{"compound": "Al2 B4 Ca2 O11", "space_group": "No. 2", "method": "r2SCAN", "net moment [μB per atom]": 0.00}
{"compound": "LiMg8Ag7Sb8", "space_group": "I-4m2", "method": "LAK", "calculated least direct gap [eV]": 0.40}